DFT results

With r2SCAN, we obtain for Ti4AlN2 (Cmcm) a ħω_p of 3.05 eV, a vF,rms of 3.08 ×10⁵ m/s, a λ × ρ0 of 17.3 ×10⁻¹⁶ Ω m², a lowest Drude plasma frequency of 1.81 eV, a largest intraband plasma frequency of 4.34 eV and a product of resistivity and electron mean free path along the most favourable axis of 8.80 ×10⁻¹⁶ Ω m².